According to r²SCAN, triclinic Cs12P4O3Se5S8 in P1 has a unit-cell volume of 1076 Å³ and a number of formula units Z of 1.
According to PBE+D3(BJ), monoclinic Ta2Re2S5Se3 in Pm has a unit cell volume of 223.2 Å³ and a number of atoms in the cell of 12.